r²SCAN predicts that Ge₂MnNiSc (I-4m2, #119) has an electronic DOS at the Fermi energy of 0.38 per eV per atom. r2SCAN+rVV10 gives Cl₈KReTl₂ (P2/m, #10) a magnetic moment of 0.17 μ_B/atom. HSE06+SOC gives electrons in Ba2PtH6 (Cmce) a 600 K Seebeck coefficient when doped to 1e+18 carriers per cubic centimeter of -637 uV/K, a 600 K Seebeck coefficient when doped to 1e+19 carriers per cubic centimeter of -439 uV/K, a 600 K Seebeck coefficient when doped to 1e+20 carriers per cubic centimeter of -249 uV/K and a 600 K Seebeck coefficient when doped to 1e+21 carriers per cubic centimeter of -102 uV/K. r²SCAN gives AlFe₈Ta₂Ti (P3m1, #156) a μ_0M_s of 1.12 T and a Fermi-level spin polarization of 19 %. r²SCAN predicts that AgS₈Y₅ (I-4, #82) has a K/G of 2.61, a P-wave velocity V_P of 4.68 km s⁻¹, a v_t of 2.36 km s⁻¹, a v_m of 2.65 km s⁻¹, a Debye temperature T_D of 286 K and a κ_L,min of 0.69 W/mK. r²SCAN predicts that IrAsS (Pca21) (at 600 K) has a grain-interior phonon thermal conductivity parallel to a at 100 nm grain size of 8.9 W/mK, a lattice thermal conductivity κ_L of an individual 100 nm crystallite along the b axis of 8.2 W/mK and a κ_L along c in a single 100 nm grain of 9.3 W/mK. r2SCAN+rVV10 gives hexagonal Mg(0001) deposited on cubic V₃Sn(100) a work of separation W_sep of 1.80 J/m^2, a shortest nearest-neighbour distance across the interface of 2.77 Å and an interfacial contact potential of -0.618 eV. GGA-PBEsol gives CGe7 (Pmm2) (remark: without LO-TO splitting) a top zone-centre optical mode of 585 cm-1.